Computed values

- Tl₅Te₂Cl (I4/mcm, No. 140): G0W0@HSE06 with spin-orbit coupling E_inv (G0W0, negative for inverted bands) 0.79 eV, G₀W₀ margin of the topological class 0.79 eV, persistent inversion energy in the single-shot GW approximation 0.79 eV